r2SCAN+U predicts that Mo4O11 (space group P1) has an energy above the convex hull of 4 meV atom⁻¹ and a density ρ of 3.99 g/cm³.

r2SCAN shifted to the HSE06 gap gives ZrVO4F (space group No. 12) a long-wavelength refractive index of 2.02, an electronic dielectric constant of 4.08, a RI at 589 nm of 2.08, an optical birefringence (λ → ∞) of 0.143, a refractive-index anisotropy at 589 nm of 0.158 and an Abbe's number of 24.

r²SCAN predicts that Cs2U2O7 (space group C2/m) has an electric field gradient Vzz at Cs of 2.54 ×10²¹ V/m², an asymmetry parameter η of the Cs EFG tensor of 0.39, a magnitude of e²qQ/h at the Cs site of 0.211 MHz, a position of the highest-frequency peak in the cesium NQR spectrum of 0.044 MHz, an electric field gradient Vzz at U of 58.8 ×10²¹ V/m² and an asymmetry parameter η of the U EFG tensor of 0.26.

r²SCAN predicts that Ta14WRu (space group No. 65) has an average Bader volume per Ta atom of 17.2 Å^3, an average Bader volume per W atom of 19.8 Å^3 and an average Bader volume per Ru atom of 20.0 Å^3.